Computed values

Task: estimate the rVV10 result for Mo3 S3 Se2 Te1 (Cm, monoclinic) (ε_biax = -1.5% in the (001) plane).
Answer: lowest optical phonon at the zone centre (negative if imaginary) 93.80 cm⁻¹

Task: estimate the PET-OMAD-S (machine-learned potential) result for Bi2O2Te (I4/mmm) (+1.6% biaxial strain in the (100) plane).
Answer: volume 20 Å³ per atom

Q: What does HSE06 + spin-orbit coupling give for positive charge carriers (holes) in As7 In8 P1 (F-43m, cubic)?
A: The Seebeck coefficient at 900 K (doping 1e+18 per cm³) is 17 μV/K, the Seebeck coefficient at 900 K (doping 1e+19 per cm³) is 402 μV/K, the Seebeck coefficient at 900 K (doping 1e+20 per cm³) is 238 μV/K and the Seebeck coefficient at 900 K (doping 1e+21 per cm³) is 98 μV/K.

Q: What does DFT-r2SCAN give for the (30-32) surface plane of Ga1 Ge2 Mg6 (P-62m, hexagonal)?
A: The work function is 3.8 eV.

Task: estimate the r2SCAN+rVV10 result for the BeO(10−10) (wurtzite type)–W(110) interface (remark: this method failed a lab check: a work of adhesion's change between two substrates).
Answer: work of separation 1.14 J/m², work of adhesion (at most twice the metal's surface energy) 1.14 J/m² and contact angle 135 degrees

Task: estimate the DFT-r2SCAN result for Ge1 Os1 Si1 Y1 (P2_1/m, monoclinic).
Answer: nearest neighbours (Os–Si) 2.34 Å, nearest neighbours (Os–Ge) 2.40 Å and nearest neighbours (Y–Si) 2.90 Å

Task: estimate the DFT-r2SCAN result for Cu1 Ir1 Zn2 (Cmmm, orthorhombic).
Answer: states at Fermi level with spin-orbit coupling 0.25 per eV per atom and cohesive energy with spin-orbit coupling 3.52 eV/atom

Q: What does DFT-r2SCAN give for RhGeF6 (P-1)?
A: The energy above hull is 26 meV/atom, the cohesive energy is 3.98 eV/atom and the density is 4.89 g/cm³.

Task: estimate the DFT-r2SCAN result for Al1 Ga8 Sc2 (P4/mmm, tetragonal).
Answer: mean Bader charge (Sc) 1.41 e, mean Bader charge (Ga) -0.51 e and mean Bader charge (Al) 1.26 e

Task: estimate the DFT-r2SCAN result for TlSc2F7 (Cmmm).
Answer: energy above hull 0.0 meV/atom, cohesive energy 5.45 eV/atom, density 4.95 g/cm³ and formation energy with spin-orbit coupling -3.800 eV/atom

Q: What does DFT-r2SCAN give for melt-quenched amorphous Si0.6N0.4:H (10 at.% H, 2.268 g/cc) (remark: a learned potential made the glass)?
A: The static dielectric constant is 10.107.

Task: estimate the r2SCAN+rVV10 result for Cd1 Hg1 Pd4 Te12 (P-1, triclinic).
Answer: volume 26 Å³ per atom

Q: What does DFT-r2SCAN give for Be2 O7 Rb2 Si2 (Pnn2, orthorhombic)?
A: The electron mass (along b) is 0.46 m_e, the electron mass (along c) is 0.53 m_e and the electron mass (along a) is 0.54 m_e.

Task: estimate the r2SCAN+rVV10 result for a LaRh(001) (Cmcm)/PtGeSe(010) (Pca2_1) stack.
Answer: shortest distance across 2.53 Å and interface dipole -2.25 eV

Q: What does r2SCAN+rVV10 give for C14H8N2O6U (P-1, triclinic)?
A: The elastic constant (C24) is 21.5 GPa, the elastic constant (C25) is -19.7 GPa, the elastic constant (C26) is -10.3 GPa, the elastic constant (C34) is 50.4 GPa, the elastic constant (C35) is -41.2 GPa and the elastic constant (C36) is -28.1 GPa.

Task: estimate the r2SCAN with HSE06 band edges result for the Sr3Pt/a-ZrO2 interface (remark: a learned potential made the glass; doubtful).
Answer: hole barrier 4.34 eV

Task: estimate the r2SCAN+rVV10 result for a La(111) (Fm-3m)/Ba3P14(010) (P2_1/c) stack.
Answer: shortest distance across 2.72 Å and interface dipole -1.06 eV

Task: estimate the DFT-r2SCAN result for Hf3Rh2Al3 (P-62m).
Answer: states at Fermi level with spin-orbit coupling 0.40 per eV per atom and cohesive energy with spin-orbit coupling 5.62 eV/atom

Task: estimate the r2SCAN+rVV10 result for Hf1 S2 Se1 Tl2 (P2_1/m, monoclinic).
Answer: bulk modulus 37 GPa

Task: estimate the r2SCAN+rVV10 result for R-3m RbErO2(10-14) on P21/c La2SiO5(100).
Answer: work of separation 1.24 J/m², shortest distance across 2.42 Å and interface dipole -0.70 eV

Task: estimate the r2SCAN+rVV10 result for Mg1 Mn1 Rb1 Te3 (P2_1/m, monoclinic).
Answer: mean electron mass 1.10 electron masses

Task: estimate the DFT-r2SCAN result for Al5 Pt4 Sr2 (Fmmm, orthorhombic).
Answer: interband ε2 (3 eV) 11 and interband ε2 (5 eV) 4.4

Task: estimate the r2SCAN + spin-orbit coupling result for Be1 Cu2 Se4 Sn1 (I-4, tetragonal) (remark: The undoped crystal's own electrons and holes change the coefficient by 10 μV/K or more up to 10¹⁸ per cm³ at 600 K and up to 10¹⁹ at 900 K, and the second set's often at heavier doping and lower temperature too. Those values, of which some even have their sign reversed, hang on the gap, and on giving electrons and holes the same relaxation time. r2SCAN usually makes a gap too narrow. HSE06 gives these bands a gap of 1.12 eV).
Answer: undoped Seebeck coefficient (300 K) -559 μV/K, undoped Seebeck coefficient (600 K) -268 μV/K and undoped Seebeck coefficient (900 K) -170 μV/K

Q: What does r2SCAN+rVV10 give for changchengite (BiIrS) (temperature: 300)?
A: The lattice thermal conductivity along c at 300 K by the Boltzmann equation in r2SCAN is 18.53 W/(m K).